Crystal & Symmetry & Case & Method & Remark & Result & observed \\
\hline
monoclinic Sc$_4$AsSb$_2$Bi & P2/m & - & PET-OMAD-S (machine-learned potential) & - & lowest optical phonon at the zone centre (negative if imaginary) 64.92 cm⁻¹ & - \\
orthorhombic ZrTi$_2$Ag$_3$Zn$_3$In$_3$ & Cmm2 & - & WC & - & theoretical band gap 0.0 eV & - \\
monoclinic Nb$_7$As$_2$S$_{14}$ & P2$_1$ & (010) slab & r2SCAN meta-GGA & on the second side of (010), nearest to As and S & barrier to splitting gaseous H2 in r2SCAN 0.84 eV; transition-state energy for splitting H2 in r2SCAN 0.84 eV & - \\
tetragonal InTe & - & electrons & HSE06 + spin-orbit coupling & - & Seebeck coefficient at 600 K (doping 1e+18 per cm³) -84 μV/K; Seebeck coefficient at 600 K (doping 1e+19 per cm³) -205 μV/K; Seebeck coefficient at 600 K (doping 1e+20 per cm³) -176 μV/K; Seebeck coefficient at 600 K (doping 1e+21 per cm³) -68 μV/K & - \\
monoclinic Ca$_2$IrGaO$_6$ & C2/m & biaxially strained by +1.5% in the (010) plane & MACE-MPA-0 (machine-learned potential) & - & energy relative to the unstrained cell 4.049 meV/atom; mean in-plane stress, positive in tension 3.648 GPa & - \\
monoclinic YScAu$_2$O$_6$ & P2/m & - & r2SCAN meta-GGA & - & lowest optical phonon at the zone centre (negative if imaginary) 53.76 cm⁻¹ & - \\
tetragonal RhPd$_2$Cu$_5$ & I4/mmm & (100) slab, 7.6 Å thin film & DFT-LDA & - & work function 5.2 eV & - \\
amorphous Al$_{25}$Si$_{12.5}$O$_{62.5}$ (at.%) & - & Ga$_\text{Al}$ center, site-averaged & HSE06 hybrid DFT & this method missed its lab check; a learned potential made the glass; HSE06 spreads holes too much in silica & vertical level above valence band (charge -1 to 0) 2.80 eV; vertical level below conduction band (charge -1 to 0) 2.94 eV; vertical level above valence band (charge -2 to -1) 2.27 eV; vertical level below conduction band (charge -2 to -1) 3.47 eV & - \\
amorphous Si$_{24}$As$_{30}$Te$_{26}$Se$_{20}$ & - & - & r²SCAN+rVV10 & a learned potential made the glass & harmonic heat capacity (500 K) 0.309 J/(g K); harmonic heat capacity (600 K) 0.312 J/(g K) & - \\
rhombohedral In$_2$Au$_3$P$_5$ & R3m & - & MACE-MPA-0 (machine-learned potential) & without LO-TO splitting & highest zone-center phonon frequency 255 cm⁻¹ & - \\
orthorhombic Y$_2$O$_2$(CO$_3$) & Cmcm & - & G0W0 from r²SCAN & - & theoretical band gap by G0W0 6.98 eV & - \\
low-temperature LaIr$_2$Si$_2$ & - & (105) slab & DFT (PBEsol) & - & surface energy 1.8 J/m² & - \\
trigonal BaZn$_2$P$_2$ & P$\bar{3}$m1 & - & r2SCAN meta-GGA & - & electron density of states mass 2.1 m_e; effective density of conduction states at 300 K 7.4e+19 per cm³; distance to the next conduction band 1.18 eV; hole mass 0.40 m_e; hole density of states mass 0.80 m_e; effective density of valence states at 300 K 1.8e+19 per cm³ & - \\
β-Al0.75In0.5Ga0.75O3/β-In0.5Ga1.5O3 on β-Al0.75In0.5Ga0.75O3(001) & - & - & a dielectric-dependent hybrid + spin-orbit coupling & this method failed a lab check: barrier for holes & hole barrier from the first layer into the second -0.023 eV & - \\
lambda-LaBO$_3$ & - & - & r2SCAN meta-GGA & - & energy above hull 0.0 meV/atom; cohesive energy 7.07 eV/atom; density 5.30 g/cm³ & LaBO3 (high-temperature monoclinic, P21/m): density 5.06 g/cm³ (directly measured density) \\
tetragonal HgBeSe$_2$ & I$\bar{4}$2d & - & r2SCAN meta-GGA & - & bulk modulus 63 GPa & - \\